Calculated properties

| formula | symmetry | functional | result |
|---|---|---|---|
| BeTi₂B₂O₈ | I4̄2m | r2SCAN+U | cell volume (52 atoms) 434.7 Å³ |
| CaICl | P3m1 | r2SCAN+rVV10 | cell volume 100.1 Å³; number of atoms in the cell 3 |
| I-Cu2WS4 | I-42m | HSE06+D3 | cell volume 282.0 Å³; number of formula units Z 2 |
| NbMoIr6 | P-6m2 | DFT (PBEsol) | cell volume 115.4 Å³; number of formula units Z 1 |